Simulation summary

Task: estimate the r²SCAN result for tetragonal Y$_{2}$Ni$_{4}$RuGe$_{3}$ (space group P$\bar{4}$m2).
Answer: plasma energy ħω_p 3.74 eV, √⟨v_F²⟩ 3.91 ×10⁵ m/s, ρ$_{0λ}$ product 14.4 ×10⁻¹⁶ Ω m², lowest plasma frequency ω$_{p}$ 2.48 eV, largest principal plasma frequency 4.23 eV and resistivity × MFP along the best axis 11.3 ×10⁻¹⁶ Ω m²

Q: What does r2SCAN+SOC give for ZrTi2N4 (space group Cmcm) (remark: The undoped crystal's own electrons and holes change the coefficient by 10 μV/K or more up to 10²¹ per cm³ at 300 K, up to 10²¹ at 600 K and up to 10²¹ at 900 K, and the second set's often at heavier doping and lower temperature too. Those values hang on the overlap, and on giving electrons and holes the same relaxation time. r2SCAN can close a real gap. HSE06 gives these bands no gap)?
A: The S$_{undoped}$(300 K) is 2 uV/K, the S$_{undoped}$(600 K) is 3 uV/K and the S$_{undoped}$(900 K) is 4 uV/K.